Calculated properties

| Formula | Symmetry | Functional | Result |
|---|---|---|---|
| Eu3NbO6 | P21/c | DFT (r2SCAN) | saturation magnetisation μ_0M_s 1.63 T |
| Eu₂LaNSn | P4/mmm, tetragonal | r²SCAN+rVV10 | saturation magnetisation μ_0M_s 1.27 T; Fermi-level spin polarization 93 % |